Calculated properties

Compound & Symmetry & Method & Result \\
\hline
ordered HgS0.25Se0.75 & P3m1 & AM05 & softest optical mode frequency at q = 0 (negative if unstable) 19.38 cm-1 \\
CdCl2-type CdBr2 & R-3m & PBE+D3(BJ) & softest optical mode frequency at q = 0 (negative if unstable) 75.82 cm-1; Tr(κL)/3 at 300 K 1.634 W/(m·K); lattice thermal conductivity perpendicular to the c axis at 300 K 2.109 W/(m·K); lattice thermal conductivity (κxx + κyy + κzz)/3 at 300 K with one isotope per element 1.639 W/(m·K) \\